First-principles data

r2SCAN+rVV10 gives ordered Sn0.5Ge0.5Se2 (space group No. 112) (at 300 K) a 50% thermal conductivity accumulation frequency of 30 cm-1 and a 90% thermal conductivity accumulation frequency of 81 cm-1. r2SCAN+rVV10 gives PdSeO3 (space group No. 12) a linear pressure coefficient of Eg of -125 meV/GPa, a calculated dE_g/d ln V of 3.98 eV, a calculated derivative of the smallest direct gap with respect to ln V of 3.98 eV and an incompressibility K of 31.7 GPa.